{"formula": "Ba2CdAs2", "sg": "Cmc21", "xc": "HSE06 with spin-orbit coupling", "Rashba spin-orbit coupling parameter at the bottom of the conduction band in HSE06 [eV Å]": 0.08, "VBM Rashba splitting coefficient calculated with HSE06 [eV Å]": 0.10, "overall weight of one spin axis in the CB-edge spin texture with the HSE06 hybrid functional [%]": 51, "Eg^dir − Eg (HSE06+SOC) [eV]": 0.00, "overall single-axis fraction of the VBM spin texture (HSE06) [%]": 50, "HSE06 VBM valley splitting [meV]": 0.000}